{"compound": "AuSn(10-10)/SiSe₂(010), coincidence cell 4", "method": "r²SCAN+rVV10 with HSE06 band edges", "remark": "this method failed a lab check: a barrier's change between two metals on one substrate", "φ_Bn [eV]": 0.731, "φ_Bp [eV]": 1.93}
{"compound": "La₂SiO₅(−101) (X1 oxyorthosilicate structure)/Ni(111) interface", "method": "r²SCAN+rVV10 with HSE06 band edges", "φ_Bn [eV]": 2.83}
{"compound": "HfW₂ contact to CdS(0001)", "method": "r²SCAN with HSE06 band edges", "remark": "this method failed its lab check", "φ_Bn [eV]": -0.62, "φ_Bp [eV]": 2.78}
{"compound": "Pm-3m SrTl(110) on Pmn21 Ag3PS4(100)", "method": "r²SCAN+rVV10 with HSE06 band edges", "remark": "this method failed a lab check: a barrier's change between two metals on one substrate", "φ_Bn [eV]": 0.50, "φ_Bp [eV]": 1.80}
{"compound": "CoSi₂ contact to c-BN(001)", "method": "r²SCAN with HSE06 band edges", "remark": "this method failed its lab check", "φ_Bn [eV]": 3.09, "φ_Bp [eV]": 2.70}
{"compound": "TiTe₂(0001)/SrCu₂O₂(100)", "method": "r²SCAN+rVV10 with HSE06 band edges", "remark": "this method failed a lab check: a barrier's change between two metals on one substrate", "φ_Bn [eV]": 2.18, "φ_Bp [eV]": 0.916}
{"compound": "PtTe₂/monolayer Sb₂Te₃", "method": "r²SCAN+rVV10 with HSE06 band edges", "remark": "this method failed a lab check: a barrier's change between two contacts, against spectra", "φ_Bn [eV]": -0.0707, "φ_Bp [eV]": 0.805}
{"compound": "Ti₃C₂Cl₂/monolayer PtSe₂", "method": "r²SCAN+rVV10 with HSE06 band edges", "remark": "this method failed a lab check: a barrier's change between two contacts, against spectra", "φ_Bn [eV]": 0.538, "φ_Bp [eV]": 1.204}
{"compound": "WSi₂ contact to Si(111), with interfacial Sb", "method": "r²SCAN with HSE06 band edges", "remark": "this method failed its lab check", "φ_Bn [eV]": 0.39, "φ_Bp [eV]": 0.73}
{"compound": "MoC(10-10)/ZnSb₂O₆(100)", "method": "r²SCAN+rVV10 with HSE06 band edges", "remark": "this method failed a lab check: a barrier's change between two metals on one substrate", "φ_Bn [eV]": -0.27, "φ_Bp [eV]": 3.08}
{"compound": "LaScO₃(100) (orthorhombic perovskite structure)/Ca(111) interface", "method": "r²SCAN+rVV10 with HSE06 band edges", "φ_Bn [eV]": 1.25}
{"compound": "Au(111)/ZnCN₂(110)", "method": "r²SCAN+rVV10 with HSE06 band edges", "remark": "this method failed a lab check: a barrier's change between two metals on one substrate", "φ_Bn [eV]": 3.27, "φ_Bp [eV]": 1.65}